First-principles data

Cd$_{5}$SnS$_{4}$Se$_{2}$ [P$\bar{3}$m1], using the Pb$_{5}$SnS$_{4}$Se$_{2}$ cell parameters by GGA-PBEsol -> lowest optical phonon at the zone centre (negative if imaginary) -114.7 cm⁻¹
Sr$_{3}$Sc$_{2}$O$_{6}$ [I4/mmm], fluorine substituting for oxygen (F$_{O}$), 8g site at (0, 0.5, 0.08), under growth conditions most favorable to the defect by r²SCAN with HSE06 band edges (remark: further charges may be stable) -> formation energy with Fermi level in mid gap -1.12 eV
CaIr3Ga2 [P6/mmm] by r²SCAN -> elastic constant (C11) 266 GPa, elastic constant (C12) 106 GPa, elastic constant (C13) 126 GPa, elastic constant (C33) 328 GPa, elastic constant (C44) 86.1 GPa
BaP10 [Cmc21] by r²SCAN -> mean electron effective mass 1.40 m_e
MgPd$_{3}$As$_{2}$ [C2/m] by r²SCAN -> resistivity times mean free path along worst axis 41.9 ×10⁻¹⁶ Ω m²
K$_{3}$Au$_{2}$ [Immm] by r²SCAN -> mean Bader basin volume (K) 24.7 Å³, mean Bader basin volume (Au) 49.5 Å³
hexagonal Pm(0001) on top of tetragonal Pr$_{2}$O$_{2}$Te(101) by r²SCAN+rVV10 with HSE06 band edges (remark: this method failed a lab check: a barrier's change between two metals on one substrate; 4f levels left out) -> electron barrier 0.372 eV, hole barrier 1.87 eV
Rb$_{3}$UPu$_{2}$Te$_{6}$ [C2/m] by r²SCAN+rVV10 -> nearest neighbours (Pu–Te) 3.17 Å, nearest neighbours (U–Te) 3.17 Å, nearest neighbours (Rb–Te) 3.63 Å
KNa$_{2}$Ag$_{3}$P$_{2}$ [R$\bar{3}$m], neutral hydrogen at an interstitial site (H$_{i}$), cell size N$_{atoms}$ = 32 by LDA -> theoretical gap between filled and empty levels 0.000 eV
CsRb3Au2P2 [Pm] by r²SCAN+rVV10 -> electrons per atom (filled shells, P 3p) 4.5, band centre from the valence band top (filled shells, P 3p) -1.84 eV
GaNbO$_{4}$ [C2/m] by r²SCAN -> electron Frohlich coupling 3.68, electron polaron binding 314 meV, mean longitudinal polar phonon 82 meV
BaCa$_{5}$Te$_{6}$ [C2/m], interstitial tellurium (Te$_{i}$) by r²SCAN+rVV10 with HSE06 band edges -> unpaired electrons (charge +1) 1, unpaired electrons (charge 0) 0.00
hexagonal-diamond Ge [P63/mmc] by r²SCAN -> gap slope with pressure 39.9 meV/GPa, theoretical gap slope with log volume -2.84 eV, theoretical least direct gap slope with log volume -2.84 eV, hydrostatic bulk modulus 71.0 GPa; vs experiment: Ge (diamond, Fd-3m): pressure slope of the gap = 50 meV/GPa (290 K), bulk modulus = 74.9 GPa (0 K)
Ti5IrPd4 [P4/mmm] by r²SCAN -> elastic constant (C11) 298 GPa, elastic constant (C12) 81.0 GPa, elastic constant (C13) 143 GPa, elastic constant (C33) 260 GPa, elastic constant (C44) 79.4 GPa, elastic constant (C66) 35.0 GPa
NpHO [R$\bar{3}$m] by HSE -> theoretical least direct gap 1.92 eV
Sr$_{2}$AsCl [R$\bar{3}$m] by BEEF-vdW -> mean electron effective mass 0.29 m_e